Calculated properties

Task: estimate the r²SCAN+U result for TlTi2F7 [Cmmm].
Answer: total spin moment per formula unit 0.00 μB

Q: What does r2SCAN meta-GGA give for VMnNi2Sb2 [I-42d, #122]?
A: The magnetic moment is 6.0 μB/formula unit.

Q: What does r²SCAN+U give for BaSrMn2O6 [P6_3/mmc, #194]?
A: The total spin moment is 0.00 μB/formula unit.

Q: What does r²SCAN+U+rVV10 give for HgV2I4 [Fd-3m, #227]?
A: The magnetic moment is 6.00 μB/formula unit.

Q: What does optB88-vdW give for Mn3Fe3Pt2Ni2 [P4mm, #99] (remark: another spin order may be lower)?
A: The magnetic moment per formula unit is 18.08 μB.

Task: estimate the r2SCAN meta-GGA result for Cs3NiO2(O2)2 [P-1, #2].
Answer: magnetic moment 3.0 μB/formula unit

Q: What does r²SCAN+rVV10 give for CaBePCl [P-3m1]?
A: The magnetic moment is 0.00 μB per formula unit.

Q: What does r²SCANh give for Ti15RuS32 [R-3m, #166] (remark: the magnetic order is undecided)?
A: The total spin moment per formula unit is 1.50 μB.